BaTa<sub>3</sub>Zn<sub>5</sub> (space group P-3m1) by DFT-r2SCAN -> V/N 21 Å^3/atom
CoGe<sub>2</sub>LaPd (space group I-4m2) by r2SCAN with spin–orbit coupling -> magnetic anisotropy energy density 0.12 MJ/m³, magnetocrystalline anisotropy (MCA) 0.067 meV per magnetic atom
Ta4Co25 (space group I-43m) by DFT-r2SCAN -> density 10.83 g/cm3, cohesive energy E<sub>c</sub> 5.22 eV per atom, Fermi-level density of states 0.76 per eV per atom
GeLi<sub>2</sub>S<sub>4</sub>Zn (space group Pc) by DFT-r2SCAN -> static relative permittivity 7
O<sub>4</sub>PTi (space group C2/c) by r2SCAN+U -> mean atoms-in-molecules (AIM) basin volume for Ti 8.6 Å3, mean atoms-in-molecules (AIM) basin volume for P 2.8 Å3, mean atoms-in-molecules (AIM) basin volume for O 15.4 Å3
Cu<sub>2</sub>GaLuS<sub>4</sub> (space group I-4) by DFT-PBEsol (remark: doubtful) -> hole effective mass (harmonic mean over directions) 1.323 m_0
Er3Si5 on 4H-SiC(0001) by r2SCAN with HSE06 band edges (remark: this method failed its lab check; 4f levels left out) -> Schottky barrier height for electrons 1.70 eV, Schottky barrier height for holes 1.43 eV
Ga<sub>4</sub>In<sub>2</sub>Mg (space group Cmmm) by DFT-r2SCAN -> plasma frequency 8.33 eV, root-mean-square Fermi velocity 12.3 ×10⁵ m/s, ρλ 9.21 ×10⁻¹⁶ Ω m², min. plasma freq. 7.12 eV, highest plasma frequency ω<sub>p</sub> in any direction 8.91 eV, resistivity–mean free path product along the best axis 8.21 ×10⁻¹⁶ Ω m²